{"compound": "Co3Ge2Mn3P", "space_group": "P-62m, hexagonal", "method": "r²SCAN", "volume of the conventional unit cell [Å³]": 111.1, "number of atoms in the cell": 9}
{"compound": "rubidium silver palladium chloride Rb2AgPdCl5", "space_group": "Cmmm, orthorhombic", "method": "HSE06", "volume of the conventional unit cell [Å³]": 552.1, "number of formula units Z": 2}